Computed values

r2SCAN predicts that intermetallic Fe2Al9 (space group P21/c, monoclinic) has a M_tot per f.u. of 0.9 μB.
r2SCAN predicts that strontium tantalum nitride (SrTaN2) (space group R-3m, rhombohedral) has a magnetic moment of 0.00 μB/formula unit.
PBE gives intermetallic MnNi2Zn (space group Pmmm, orthorhombic) (remark: another spin order may be lower) a net moment of 4.34 μB/formula unit.
HSE06 gives barium cobalt nickel oxide (BaCoNi3O8) (space group R-3m, rhombohedral) a M_tot per f.u. of 1.00 μB.
RPBE predicts that cesium titanium chloride (CsTiCl3) (space group Pm-3m, cubic) (remark: not the ground state) has a magnetic moment of 2.0 μB per formula unit.
r2SCAN predicts that rubidium silver carbide (RbAgC2) (space group P42/mmc, tetragonal) has a net magnetic moment of 0.00 μB per formula unit.
PBEsol predicts that Ti2CN (space group R-3m, rhombohedral) has a magnetic moment per formula unit of 0.00 μB.
r2SCAN+D4 gives GaPBr4Cl4 (space group P-4m2, tetragonal) a magnetic moment per formula unit of 0.00 μB.